Computed values

monoclinic In2Li2SiS6 (space group Cc) by SCAN => unit cell volume (Z = 4) 976.4 Å³
tetragonal NbHfC2 (space group P4/mmm) by r2SCAN => unit cell volume 47.28 Å³, number of formula units Z 1, volume per atom 11.82 Å³
tetragonal InCsO2 (space group I-42d) by r2SCAN => unit cell volume 336.5 Å³, number of formula units Z 4, volume per atom 21.03 Å³
rhombohedral Zr3B4N (space group R-3m) by r2SCAN => unit cell volume (hexagonal axes) 257.8 Å³, number of atoms in the cell 24, volume per atom 10.74 Å³